Calculations on ZrNbC2 in R-3m, rhombohedral (pair: Nb Zr) with PET-MAD, in a cluster expansion on structures that the potential relaxed and DFT didn't yield a disordering temperature by a learned potential's cluster expansion of 230 K, a temperature of full disorder by a learned potential's cluster expansion of 230 K, a share of antisites at 1000 K by a learned potential's cluster expansion of 50 % and an ordering energy by a learned potential's cluster expansion of 9 meV per atom.